According to r2SCAN, Sr₃Mg₂Au₄Ga₂ (space group P3̄m1, trigonal) has an energy above hull (E_hull) of 61 meV atom⁻¹, a cohesive energy (E_coh) of 3.20 eV per atom, a density of states at the Fermi level of 0.54 per eV per atom, a γ_bare of 14.1 mJ/(mol K²), a mass density of 7.31 g/cc and an E_form (SOC) of -0.649 eV per atom.